## CaPt2Ga (R-3m, No. 166)
r2SCAN results
E_above_hull: 0.0 meV/atom
atomization energy per atom: 5.08 eV atom⁻¹
total DOS at the Fermi energy: 0.38 per eV per atom
Sommerfeld parameter γ from the bare DOS at EF: 3.56 mJ/(mol K²)
ρ_calc: 11.47 g cm⁻³
ΔEf with SOC: -0.982 eV atom⁻¹

## Ba6As2NS (P21/c, No. 14)
r²SCAN+rVV10 results
E_above_hull: 66 meV/atom
atomization energy per atom: 4.04 eV atom⁻¹
total DOS at the Fermi energy: 0.29 per eV per atom
Sommerfeld parameter γ from the bare DOS at EF: 6.7 mJ/(mol K²)
ρ_calc: 4.96 g cm⁻³

## LiSc2Mg5 (I4/mmm, No. 139)
r2SCAN results
E_above_hull: 19 meV/atom
atomization energy per atom: 2.30 eV atom⁻¹
total DOS at the Fermi energy: 0.68 per eV per atom
Sommerfeld parameter γ from the bare DOS at EF: 12.80 mJ/(mol K²)
ρ_calc: 2.01 g cm⁻³

## Sr2Rh4GeAs3 (P-4m2, No. 115)
r2SCAN results
atomization energy per atom: 4.61 eV atom⁻¹
total DOS at the Fermi energy: 0.49 per eV per atom
Sommerfeld parameter γ from the bare DOS at EF: 11.5 mJ/(mol K²)
ρ_calc: 7.88 g cm⁻³

## Sr5CaO6 (C2/m, No. 12)
r2SCAN results
S_vib(50 K): 19 J/(mol K)
S_vib(100 K): 83 J/(mol K)
S_vib(200 K): 215 J/(mol K)
S_vib(298 K): 316 J/(mol K)
S_vib(600 K): 511 J/(mol K)
S_vib(1000 K): 661 J/(mol K)

## BaCrPu2N4 (Cmcm, No. 63)
r2SCAN results
atomization energy per atom: 5.13 eV atom⁻¹
total DOS at the Fermi energy: 0.39 per eV per atom
Sommerfeld parameter γ from the bare DOS at EF: 7.36 mJ/(mol K²)
ρ_calc: 9.59 g cm⁻³
ΔEf with SOC: -1.256 eV atom⁻¹

## HfZrGa (Fmmm, No. 69)
r2SCAN results
heat capacity at 50 K and constant volume: 25.8 J/(mol K)
heat capacity at 100 K and constant volume: 53.1 J/(mol K)
heat capacity at 200 K and constant volume: 68.1 J/(mol K)
heat capacity at 298 K and constant volume: 71.7 J/(mol K)
heat capacity at 600 K and constant volume: 74.1 J/(mol K)
heat capacity at 1000 K and constant volume: 74.4 J/(mol K)

## PdPtSn2 (Pmn21, No. 31)
PBEsol+DMFT results
Sommerfeld coefficient γ: 2.696 mJ/(mol K²)